Simulation summary

Within r2SCAN+SOC, Ta2Ru (space group No. 164) (remark: doubtful: it includes the strain energy of another functional's geometry) is found to have a ΔE relative to I4/mmm of -0.47 meV per atom.